## monoclinic LaSbO4 [P21/c, no. 14]
DFT-r2SCAN results
per-axis rms displacement of La atoms from equilibrium at 0 K: 0.035 angstrom
per-axis rms displacement of Sb atoms from equilibrium at 0 K: 0.031 angstrom
per-axis rms displacement of O atoms from equilibrium at 0 K: 0.058 angstrom

## monoclinic Y2TiVO6 [P21/c, no. 14]
r2SCAN+U results
energy separation to the next valence band of the same spin: 0.01 eV